Simulation summary

Formula	Symmetry	Theory	Result
cubic Ru3Sn7	Im-3m	GGA-PBEsol	fully quasi-harmonic average linear thermal expansivity at 300 K using the PBEsol functional 10.2 10⁻⁶/K; magnitude ratio of negative to positive mode contributions to the CTE at 300 K (PBEsol) 0.0 %; mean linear CTE mismatch vs 8 × 10⁻⁶/K (300–1000 K, PBEsol) 2.0 10⁻⁶/K
cubic Zn7Al	Fm-3m	PBEsol, fully quasi-harmonic	fully quasi-harmonic average linear thermal expansivity at 300 K using the PBEsol functional 32.5 10⁻⁶/K
orthorhombic Hf2ZrSnN	Cmcm	PBEsol, fully quasi-harmonic	fully quasi-harmonic average linear thermal expansivity at 300 K using the PBEsol functional 8.3 10⁻⁶/K
cubic LuGaTe2	Fd-3m	GGA-PBEsol	fully quasi-harmonic average linear thermal expansivity at 300 K using the PBEsol functional 19.2 10⁻⁶/K; magnitude ratio of negative to positive mode contributions to the CTE at 300 K (PBEsol) 1 %
cubic Cu2P	Fm-3m	GGA-PBEsol	fully quasi-harmonic average linear thermal expansivity at 300 K using the PBEsol functional 16.4 10⁻⁶/K; magnitude ratio of negative to positive mode contributions to the CTE at 300 K (PBEsol) 0.0 %
trigonal PaRu2P2	P-3m1	GGA-PBEsol	fully quasi-harmonic average linear thermal expansivity at 300 K using the PBEsol functional 5.2 10⁻⁶/K; magnitude ratio of negative to positive mode contributions to the CTE at 300 K (PBEsol) 6 %; magnitude of the PBEsol mean coefficient of linear thermal expansion αL at 300 K 5.0 10⁻⁶/K
tetragonal NaPbBi2	P4/mmm	PBEsol, fully quasi-harmonic	fully quasi-harmonic average linear thermal expansivity at 300 K using the PBEsol functional 35.4 10⁻⁶/K
LuCuSi	P63mc	GGA-PBEsol	fully quasi-harmonic average linear thermal expansivity at 300 K using the PBEsol functional 14.7 10⁻⁶/K; magnitude ratio of negative to positive mode contributions to the CTE at 300 K (PBEsol) 0.0 %